First-principles data

compound, symmetry, case, functional, remark, computed band gap energy at the crystal face [eV]
AgScCr2O8·2H2O, P-1, "(001) surface, ending in half a plane of Ag over O", r2SCAN meta-GGA, -, 1.70
CuZn(OH)3Cl, P21/m, "(010) surface, ending in half a plane of H over half a plane of O, half a plane of Cu, half a plane of O, half a plane of H and ZnOHCl", r²SCAN+rVV10, -, 1.14
PdSe₂O₅, C2/c, "(100)-oriented surface, Se-terminated, with 2 O beneath", r²SCAN+rVV10, -, 1.24
SrNi2(PO4)2·2H2O, C2/m, "(20-1) surface, ending in half a plane of SrNi2 over 2 O", r²SCAN+U, -, 3.04
barium hydroxide bromide (Ba(OH)Br), Pnma, "(001)-oriented surface, Br-terminated, with BaH beneath", r2SCAN meta-GGA, -, 4.92
nickelous sulfate (NiSO₄), Cmcm, "(112)-oriented surface, O-terminated, with O and O beneath", r²SCAN+U, -, 2.52
GeAs₂Se₄, R-3m, "(10-14)-oriented surface, Se-terminated, with As beneath", r²SCAN+rVV10, -, 0.62
HoWB₄, Pbam, "(100)-oriented surface, terminated by B (out of HoWB), with B, HoW (out of HoWB) and B beneath", r2SCAN meta-GGA, 4f levels left out, 0.00
anhydrous cadmium sulfate (CdSO₄), Cmcm, "(110)-oriented surface, terminated by a half-occupied layer of Cd, with O beneath", r2SCAN meta-GGA, -, 3.60
orthorhombic lithium copper vanadate, -, "(121)-oriented surface, O-terminated, with a half-occupied layer of Li and 3 O beneath", r2SCAN meta-GGA, -, 0.67
Cu₂InGaO₄, P-3m1, "(01-11)-oriented surface, terminated by a half-occupied layer of Ga, with O beneath", r2SCAN meta-GGA, -, 0.50
Ba₂ZnTeO₆, R-3m, "(10-11)-oriented surface, terminated by a half-occupied layer of Te, with ZnO₂ beneath", r2SCAN meta-GGA, -, 0.90
La₄N₂S₃, Pnnm, "(010)-oriented surface, S-terminated, with La beneath", r2SCAN meta-GGA, -, 1.42
Ba₄Si₃Br₂, P2₁/c, "(100)-oriented surface, Br-terminated, with Br and Ba beneath", r²SCAN+rVV10, -, 0.44
Ti₂TaO₆, P4₂nm, "(110)-oriented surface, terminated by 3 O, with Ti₄Ta₂O₆ beneath", r²SCAN+U, -, 0.63
pyroxmangite (manganese(II) metasilicate), P-1, "(01-1)-oriented surface, terminated by O (out of MnSiO₄), with Mn, O, MnSiO₃ (out of MnSiO₄), O, MnSi, MnO₂, 2 O, MnSi₂O₂, O, MnO₃ and MnSi₂ beneath", r²SCAN+U, -, 2.88